Calculated properties

At the RPBE level, trigonal AlGaP2 (space group P3m1, No. 156) shows a volume of the unit cell of 86.31 Å³, a number of formula units Z of 1 and a volume per atom of 21.58 Å³.
According to r²SCAN, CaMgZn2Al (space group I-4m2) has a unit cell volume (10 atoms) of 205.9 Å³ and a volume per atom of 20.59 Å³.
At the PBEsol level, tetragonal ZnHf2 (space group I4/mmm, No. 139) shows a volume of the conventional unit cell (6 atoms) of 114.3 Å³.
At the MACE-MPA-0+D3(BJ) (machine-learned potential) level, BiSbSeTe2 (space group Pm) shows a cell volume V (Z = 2) of 311.4 Å³ and a volume per atom of 31.14 Å³.
According to r²SCAN, triclinic CaSb6O20P4 (space group P-1, No. 2) has a unit cell volume of 428.4 Å³ and a number of formula units Z of 1.
At the r²SCAN level, monoclinic K3BAs2 (space group C2/c, No. 15) shows a unit cell volume (Z = 4) of 745.4 Å³.
At the r²SCAN level, orthorhombic barium disilicate shows a unit cell volume of 483.8 Å³, a number of atoms in the cell of 32 and a volume per atom of 15.12 Å³.
At the PET-OMat-S (machine-learned potential) level, orthorhombic nickel monoboride (space group Pnma, No. 62) shows a volume of the unit cell (Z = 4) of 64.36 Å³ and a volume per atom of 8.045 Å³.